- tetragonal Cs2PdI4 (P4/mmm, no. 123): r²SCAN+rVV10 unit-cell volume (Z = 1) 342.7 Å³